First-principles data

When CuAl4Sb4Te in Cm is calculated with HSE06 hybrid DFT (remark: doubtful: it includes the strain energy of another functional's geometry), the ΔH_f is -0.23 eV per atom. When HfCd8Zn7Si16P32 in I-4 is calculated with r2SCAN meta-GGA, the cell volume per atom is 20.2 Å³/atom. We ran r2SCAN meta-GGA on lanthanum lutetium oxide (LaLuO3) in Pnma and found that its Fröhlich coupling constant α for electrons is 5.14, its polaron binding energy E_pol (electron) is 327 meV, its hole–LO-phonon Fröhlich coupling α_h is 3.96, its E_bind of the hole polaron is 246 meV and its ⟨ħω_LO⟩ is 59 meV. When a CsKS(100) slab in P4/nmm (12.6 Å slab) is calculated with HSEsol, the theoretical bandgap is 2.44 eV. We ran DFT-LDA on RuWMoO8 in Cm and found that its electronic density of states near the Fermi level (within about 0.4 eV) is 0.251 states/eV per atom. When Sr2Ag2AsPO8 in Amm2 (-1% uniaxial strain along [010]) is calculated with r2SCAN meta-GGA, the cell volume per atom is 14.6 Å³/atom. When a neutral Si vacancy in InSiS3 in P-31m (Si-rich) is calculated with r2SCAN+rVV10, the E_f is 3.05 eV. When NaBi3O2(PO4)2 in P1 is calculated with r2SCAN shifted to the HSE06 gap, the refractive index extrapolated to infinite wavelength is 1.96, the electronic contribution to the dielectric constant is 3.84, the refractive index at 589 nm is 2.00, the static electronic birefringence is 0.048, the birefringence at a wavelength of 589 nm is 0.053 and the Abbe coefficient is 31. When CaVOSe2 in C2/m is calculated with r2SCAN meta-GGA, the transport spin polarization P_t is 29 %. When Mg2BeBr6 in C2/c is calculated with HSE06 hybrid DFT, the theoretical bandgap is 5.52 eV. We ran HSE06 hybrid DFT on K4NiO4 in P4_2/nmc and found that its maximum absolute local magnetic moment on Ni (atomic-sphere integration) is 2.06 μ_B and its maximum absolute local magnetic moment on O (atomic-sphere integration) is 0.40 μ_B. When ordered Hf0.5Zr4.5Zn in P4/mmm is calculated with r2SCAN meta-GGA, the ΔH_f is -0.06 eV per atom. We ran r2SCAN meta-GGA on La9MgIn2 in P4/mmm and found that its EFG tensor eigenvalue V_zz for Mg is 0.09 ×10²¹ V/m², its (V_xx − V_yy)/V_zz at the Mg site is 0.00, its Mg NQCC (absolute value) is 0.431 MHz, its highest-frequency Mg NQR line is 0.129 MHz and its EFG tensor eigenvalue V_zz for In is -0.04 ×10²¹ V/m². We ran r2SCAN + spin-orbit coupling on holes in Pb2ZrTiO6 in P4mm and found that its Seebeck coefficient (1e+18 cm⁻³ doping, 900 K) is 648 μV K⁻¹, its Seebeck coefficient (1e+19 cm⁻³ doping, 900 K) is 450 μV K⁻¹, its Seebeck coefficient (1e+20 cm⁻³ doping, 900 K) is 258 μV K⁻¹ and its Seebeck coefficient (1e+21 cm⁻³ doping, 900 K) is 107 μV K⁻¹. We ran r2SCAN meta-GGA on EuAl in Pmmn and found that its volume scaling exponent of the magnetic moment is 0.04 and its modulus of hydrostatic compression is 38.5 GPa. We ran r2SCAN meta-GGA on HfCu2Zn in P6_3/mmc and found that its wavelength at the reflectance minimum is 650 nm and its reflectance at the dip minimum is 41 %.